CsRbTl₂Cl₄ [P2/m] by r2SCAN+rVV10 -> absolute value of the nuclear quadrupole coupling constant of rubidium 4.25 MHz, max. NQR freq. (Rb) 2.26 MHz
SrPtRuO₆ [P312] by r2SCAN meta-GGA -> absolute value of the nuclear quadrupole coupling constant of ruthenium 22.6 MHz, max. NQR freq. (Ru) 6.79 MHz, main component V_zz of the EFG tensor at O 7.55 ×10²¹ V/m², (V_xx − V_yy)/V_zz at the O site 0.93, absolute value of the nuclear quadrupole coupling constant of oxygen 4.68 MHz, max. NQR freq. (O) 1.25 MHz